First-principles data

Rb₃CuI₂ (space group Immm), +1.5% biaxial strain parallel to (001) / SG4 / frequency of the lowest Γ-point optical mode (negative values denote imaginary frequencies): 34.40 cm⁻¹